Computed values

At the r²SCAN+rVV10 level, Ho2(CO3)(OH)4 (P2_1/c) (remark: 4f levels left out) shows a calculated band gap of 5.67 eV.
At the GGA-PBEsol level, Ga2SiTe (I-42d) (-1% uniaxial strain along [001]) shows a lowest optical phonon at the zone centre (negative if imaginary) of 56.67 cm⁻¹.
According to r²SCAN+rVV10 with HSE06 band edges, ZnTe (110) [F-43m] grown on Cu2ZnSiS4 (010) [Pmn2_1] has a valence offset (film less substrate) of 0.484 eV and a conduction offset (film less substrate) of -0.182 eV.
According to r²SCAN + SOC, LiCu3MnS4 (P-43m) has an orbital moments (spins along a, Cu) of 0.019 μB, an orbital moments (spins along a, Mn) of -0.019 μB and an orbital moments (spins along a, S) of -0.003 μB.